Crystal  Symmetry  Functional  Vibrational Helmholtz free energy at 50 K [meV per atom]  Vibrational Helmholtz free energy at 100 K [meV per atom]  Vibrational Helmholtz free energy at 200 K [meV per atom]  Vibrational Helmholtz free energy at 298 K [meV per atom]  Vibrational Helmholtz free energy at 600 K [meV per atom]  Vibrational Helmholtz free energy at 1000 K [meV per atom]
beta-ferric oxide  -  r2SCAN+U  67  66  59  45  -35  -196
Sr2Pt3O8  R-3m  r2SCAN meta-GGA  67  66  56  40  -46  -215
Sn3Se2S2  C2/m  r2SCAN+rVV10  27  21  -3  -38  -187  -445
Rb2NaMnF6  I4/mmm  r2SCAN+U  41  37  21  -5  -126  -346
open-framework Si (Si24)  Cmcm  r2SCAN meta-GGA  61  60  52  36  -50  -221
Sr6Te5Se  C2/m  r2SCAN+rVV10  18  11  -18  -59  -229  -514
Zn2SiTe4  I-42m  r2SCAN+rVV10  26  20  -5  -41  -194  -456
YbCu4Al8  I4/mmm  r2SCAN meta-GGA  40  38  24  0.0  -114  -324